Simulation summary

Crystal; Symmetry; System; Method; Result
hexagonal Na3Ba3AsSb2; P-62m; -; HSE06; "a 8.413 Å; c-axis length 4.978 Å; ρ_calc 4.350 g/cm³; average nearest-neighbour interatomic distance 3.271 Å"
MgBrAt; C2/m; sheet, 2 layers; r2SCAN+D3(BJ); energy of cleavage 0.2 J m-2
CaPd3P; P4/nmm; -; r²SCAN; "G 41.5 GPa; modulus of elasticity 111 GPa; negative ratio of transverse to axial strain 0.34; ρ_calc 7.36 g/cm³; B 115 GPa; elastic anisotropy (universal index) 0.29"
Na3SrMnN3; P-31m; -; r²SCAN; bulk modulus 32 GPa
orthorhombic Nb3Au; Cmmm; -; r²SCAN; "average QTAIM atomic volume of Nb 17.0 Å^3; average QTAIM atomic volume of Au 19.9 Å^3"
rhombohedral Cd2Pt3Si; R-3m; -; HISS; lowest zone-centre optic mode frequency (negative when imaginary) -35.89 1/cm
MoReSi3; I4mm; -; r²SCAN; total magnetic moment per atom 0.0 μ_B/atom
tetragonal V4RuIr5; P4/mmm; -; r²SCAN; "unscreened plasma frequency 6.09 eV; root mean square (RMS) electron velocity on the Fermi surface 4.44 ×10⁵ m/s; electrical resistivity times electron MFP 6.39 ×10⁻¹⁶ Ω m²; ħω_p,min 4.83 eV; highest plasma frequency ωp in any direction 6.63 eV; ρλ product along the best axis 5.17 ×10⁻¹⁶ Ω m²"